First-principles data

SnNb3P6O24 in R3 by r²SCAN -> DOS effective mass md* of the conduction band 5.7 mₑ, Nc at 300 K 3.4e+20 per cm³, energy distance to the next-lowest conduction band with the same spin orientation 0.03 eV, exchange splitting between the conduction band minima of the two spin channels 0.12 eV, hole effective mass mh* 11 mₑ, density-of-states mass md* for holes 8.6 mₑ
PbK2CsCl5 in Immm by r2SCAN+rVV10 -> DOS effective mass md* of the conduction band 2.2 mₑ, Nc at 300 K 7.9e+19 per cm³, energy separation between the two lowest conduction bands 0.53 eV, hole effective mass mh* 0.66 mₑ, density-of-states mass md* for holes 2.5 mₑ, valence-band effective DOS at 300 K 1e+20 per cm³
CrTl2K2Cl6 in C2/m by r2SCAN+U+rVV10 -> DOS effective mass md* of the conduction band 2.1 mₑ, Nc at 300 K 7.8e+19 per cm³, energy distance to the next-lowest conduction band with the same spin orientation 0.93 eV, exchange splitting between the conduction band minima of the two spin channels 0.89 eV, hole effective mass mh* 33 mₑ, density-of-states mass md* for holes 10 mₑ
C12H12N4O4Zn in P-1 by r2SCAN+rVV10 -> DOS effective mass md* of the conduction band 4.4 mₑ, Nc at 300 K 2.3e+20 per cm³, energy separation between the two lowest conduction bands 0.00 eV, hole effective mass mh* 20 mₑ, density-of-states mass md* for holes 14 mₑ, valence-band effective DOS at 300 K 1.3e+21 per cm³
AcNa2KBr6 in R3 by r2SCAN+rVV10 -> DOS effective mass md* of the conduction band 0.38 mₑ, Nc at 300 K 5.8e+18 per cm³, energy separation between the two lowest conduction bands 0.55 eV, hole effective mass mh* 15 mₑ, density-of-states mass md* for holes 17 mₑ, valence-band effective DOS at 300 K 1.8e+21 per cm³
C13H18N4S in P-1 by r2SCAN+rVV10 -> DOS effective mass md* of the conduction band 16 mₑ, Nc at 300 K 1.6e+21 per cm³, energy separation between the two lowest conduction bands 0.00 eV, hole effective mass mh* 22 mₑ, density-of-states mass md* for holes 15 mₑ, valence-band effective DOS at 300 K 1.5e+21 per cm³
GeS2O8 in R3 by r²SCAN -> DOS effective mass md* of the conduction band 0.66 mₑ, Nc at 300 K 1.3e+19 per cm³, energy separation between the two lowest conduction bands 1.58 eV, hole effective mass mh* 14 mₑ, density-of-states mass md* for holes 14 mₑ, valence-band effective DOS at 300 K 1.3e+21 per cm³
BeNa2PH in P2_1/m by r²SCAN -> DOS effective mass md* of the conduction band 2.4 mₑ, Nc at 300 K 9.5e+19 per cm³, energy separation between the two lowest conduction bands 0.00 eV, hole effective mass mh* 1.4 mₑ, density-of-states mass md* for holes 3.3 mₑ, valence-band effective DOS at 300 K 1.5e+20 per cm³
KSn4P3O12 in R3c by r²SCAN -> DOS effective mass md* of the conduction band 3.2 mₑ, Nc at 300 K 1.4e+20 per cm³, energy separation between the two lowest conduction bands 0.00 eV, hole effective mass mh* 5.9 mₑ, density-of-states mass md* for holes 6.4 mₑ, valence-band effective DOS at 300 K 4.1e+20 per cm³
GaPrO3 in Pnma by r²SCAN -> DOS effective mass md* of the conduction band 0.47 mₑ, Nc at 300 K 8.1e+18 per cm³, energy separation between the two lowest conduction bands 0.59 eV, hole effective mass mh* 2.7 mₑ, density-of-states mass md* for holes 5.6 mₑ, valence-band effective DOS at 300 K 3.4e+20 per cm³
KHS2O7 in P21/c by r²SCAN -> DOS effective mass md* of the conduction band 0.66 mₑ, Nc at 300 K 1.4e+19 per cm³, energy separation between the two lowest conduction bands 0.56 eV, hole effective mass mh* 43 mₑ, density-of-states mass md* for holes 20 mₑ, valence-band effective DOS at 300 K 2.3e+21 per cm³
Ca2TeSe in R-3m by r2SCAN+rVV10 -> DOS effective mass md* of the conduction band 0.98 mₑ, Nc at 300 K 2.5e+19 per cm³, energy separation between the two lowest conduction bands 2.15 eV, hole effective mass mh* 0.61 mₑ, density-of-states mass md* for holes 0.96 mₑ, valence-band effective DOS at 300 K 2.4e+19 per cm³
InLi5O4 in P2/m by r²SCAN -> DOS effective mass md* of the conduction band 0.54 mₑ, Nc at 300 K 9.9e+18 per cm³, energy separation between the two lowest conduction bands 3.42 eV, hole effective mass mh* 2.1 mₑ, density-of-states mass md* for holes 3.0 mₑ, valence-band effective DOS at 300 K 1.3e+20 per cm³
PdGa2Br4Cl4 in C2/m by r2SCAN+rVV10 -> DOS effective mass md* of the conduction band 10 mₑ, Nc at 300 K 8.1e+20 per cm³, energy separation between the two lowest conduction bands 2.32 eV, hole effective mass mh* 12 mₑ, density-of-states mass md* for holes 16 mₑ, valence-band effective DOS at 300 K 1.6e+21 per cm³
ilmenite-type MgGeO3 in R-3 by r²SCAN -> DOS effective mass md* of the conduction band 0.36 mₑ, Nc at 300 K 5.4e+18 per cm³, energy separation between the two lowest conduction bands 2.90 eV, hole effective mass mh* 3.4 mₑ, density-of-states mass md* for holes 11 mₑ, valence-band effective DOS at 300 K 9e+20 per cm³
SnZnBaF6 in P3 by r²SCAN -> DOS effective mass md* of the conduction band 1.8 mₑ, Nc at 300 K 6e+19 per cm³, energy separation between the two lowest conduction bands 0.99 eV, hole effective mass mh* 3.7 mₑ, density-of-states mass md* for holes 6.2 mₑ, valence-band effective DOS at 300 K 3.9e+20 per cm³